Simulation summary

DFT (r2SCAN) run on Co4AlInGaGe (#25) finished: DOS within ~0.4 eV of EF = 0.425 states/eV per atom, spin polarisation of the electronic states near the Fermi level = 9.53 %, ω_max(Γ) of the simulation cell = 319.6 cm^-1, highest spin magnetic moment among all atomic sites = 0.859 Bohr magnetons, enthalpy of mixing ΔH_mix from the Pmmm end members Co4AlIn2Ge and Co4AlGa2Ge = 6.059 meV atom⁻¹
DFT (r2SCAN) run on Ba2CaRuO6 (#87), neutral antisite Ca on the Ba sublattice (Ca_Ba), 30-atom supercell (remark: not the ground state) finished: DOS within ~0.4 eV of EF = 0.333 states/eV per atom, spin polarisation of the electronic states near the Fermi level = 98.10 %, total spin magnetic moment of the cell = 6 Bohr magnetons, highest spin magnetic moment among all atomic sites = 1.447 Bohr magnetons
DFT (PBEsol) run on PtSeTe (#12), neutral Se-site vacancy (V_Se), 36-atom supercell finished: DOS within ~0.4 eV of EF = 0.384 states/eV per atom
hybrid DFT (HSE06) run on Ba2Pt2InSnGe4 (P4mm), 1 + 1 superlattice finished: DOS within ~0.4 eV of EF = 0.288 states/eV per atom
DFT (r2SCAN) run on TaIrCo4 (#216) finished: DOS within ~0.4 eV of EF = 0.991 states/eV per atom, spin polarisation of the electronic states near the Fermi level = -59.39 %, highest spin magnetic moment among all atomic sites = 1.916 Bohr magnetons
DFT (PBEsol) run on Ta2MoPd (#123), Sc replacing Ta (Sc_Ta), on 1 of 16 sublattice sites finished: DOS within ~0.4 eV of EF = 0.780 states/eV per atom
DFT (PBEsol) run on ScU3Cu8Si8 (I4mm) finished: DOS within ~0.4 eV of EF = 1.097 states/eV per atom, spin polarisation of the electronic states near the Fermi level = 64.57 %, highest spin magnetic moment among all atomic sites = 1.833 Bohr magnetons
DFT (PBEsol) run on Ba3Ir4Ge16 (Fmmm), Y substituting for Ba (18-fold site), 1 in 6 finished: DOS within ~0.4 eV of EF = 0.441 states/eV per atom